Computed values

## intermetallic Mn2FePtNi4 (space group Pmm2, #25)
PET-OMat-S (machine-learned potential) results
unit cell volume: 96.17 Å³
number of formula units Z: 1

## niobium titanium sulfide (NbTiS4) (space group P-6m2, #187)
GFN1-xTB (tight binding) results
unit cell volume (6 atoms): 98.58 Å³

## C16 Zr2Fe
r2SCAN meta-GGA results
unit cell volume: 222.8 Å³
number of formula units Z: 4
volume per atom: 18.57 Å³

## lanthanum cobalt chromium oxide (LaCo3Cr4O12) (space group Im-3, #204)
r2SCAN+U results
unit cell volume: 396.8 Å³
number of atoms in the cell: 40

## Zr4C3O (space group C2/m, #12)
r2SCAN meta-GGA results
unit cell volume (Z = 2): 205.6 Å³
volume per atom: 12.85 Å³

## GaSb2O4Br (space group P4/mmm)
GGA-PBEsol results
unit cell volume (Z = 1): 117.0 Å³

## Mg2Zn2SSe3 (space group P3m1)
r2SCAN meta-GGA results
unit cell volume: 188.9 Å³
number of atoms in the cell: 8

## Hg3SeTe2 (space group I-4m2, #119)
MACE-MPA-0 (machine-learned potential) results
unit cell volume (Z = 2): 420.9 Å³
volume per atom: 35.07 Å³

## Sr2Mg2ZnGa3Si4 (space group Cm, #8)
PET-OMat-S (machine-learned potential) results
unit cell volume: 494.3 Å³
number of formula units Z: 2

## RaSi5PN9 (space group Cc)
r2SCAN meta-GGA results
unit cell volume (64 atoms): 759.0 Å³

## silver magnesium aluminum sulfide (AgMg2AlS4) (space group I-42m, #121)
r2SCAN meta-GGA results
unit cell volume: 350.2 Å³
number of atoms in the cell: 16

## silver lead chloride (AgPbCl3) (space group Cm, #8)
r2SCAN+rVV10 results
unit cell volume (Z = 2): 276.2 Å³

## Ti4InC2O (space group P-6m2)
HISS results
unit cell volume (8 atoms): 96.97 Å³
volume per atom: 12.12 Å³

## intermetallic Ca2PtPb (space group P4/mmm, #123)
r2SCAN meta-GGA results
unit cell volume (4 atoms): 100.5 Å³

## scandium thorium nitride (Sc8ThN9) (space group I4/mmm, #139)
GGA-PBEsol results
unit cell volume: 431.3 Å³
number of formula units Z: 2

## hafnium tantalum vanadium germanide (HfTaV2Ge2) (space group P4mm, #99)
r2SCAN meta-GGA results
unit cell volume: 94.68 Å³
number of atoms in the cell: 6

## Zn3IO5F3 (space group Cmmm)
r2SCAN+rVV10 results
unit cell volume (Z = 4): 535.2 Å³
volume per atom: 11.15 Å³

## magnesium gold hafnium oxide (Mg15AuHf8O32) (space group P1, #1)
r2SCAN meta-GGA results
unit cell volume: 720.7 Å³
number of formula units Z: 1

## matlockite-type PbFBr
PET-MAD-S 1.6 (machine-learned potential) results
unit cell volume (Z = 2): 135.0 Å³

## lithium technetium oxide (LiTcO4) (space group P-1, #2)
r2SCAN meta-GGA results
unit cell volume: 509.8 Å³
number of formula units Z: 6

## magnesium zinc oxide (MgZn2O3) (space group Cmc21, #36)
HSE06+D3 results
unit cell volume: 278.4 Å³
number of atoms in the cell: 24

## LiCu3SSe (space group P3m1)
r2SCAN meta-GGA results
unit cell volume: 123.3 Å³
number of formula units Z: 1

## B2PSb (space group R3m, #160)
MACE-MPA-0+D3(BJ) (machine-learned potential) results
unit cell volume (hexagonal axes): 176.5 Å³
number of atoms in the cell: 12
volume per atom: 14.71 Å³

## Y2Si2O7 (space group P43212)
r2SCAN meta-GGA results
unit cell volume (44 atoms): 535.5 Å³
volume per atom: 12.17 Å³

## intermetallic NpAl2 (space group Fd-3m, #227)
r2SCAN meta-GGA results
unit cell volume: 485.0 Å³
number of formula units Z: 8
volume per atom: 20.21 Å³

## InGa3P3Sb (space group R3m)
GFN1-xTB (tight binding) results
unit cell volume (hexagonal axes): 588.9 Å³
number of atoms in the cell: 24

## intermetallic Zr2Co2Sn (space group Cmmm, #65)
r2SCAN meta-GGA results
unit cell volume (Z = 2): 174.2 Å³

## SnGeO4 (space group Cmmm)
r2SCAN meta-GGA results
unit cell volume: 128.6 Å³
number of formula units Z: 2

## scandium nickel phosphide (ScNi2P2) (space group P-3m1, #164)
r2SCAN+rVV10 results
unit cell volume (Z = 1): 71.06 Å³

## intermetallic Mg2Al (space group P21/m, #11)
revTPSS results
unit cell volume: 123.1 Å³
number of formula units Z: 2
volume per atom: 20.52 Å³

## Rb2BrF (space group R-3m, #166)
r2SCAN+rVV10 results
unit cell volume (hexagonal axes): 355.1 Å³
number of formula units Z: 3
volume per atom: 29.59 Å³

## monoclinic ZrO2 (space group P21/c, #14)
SevenNet-l3i5 (machine-learned potential) results
unit cell volume (12 atoms): 146.8 Å³
volume per atom: 12.24 Å³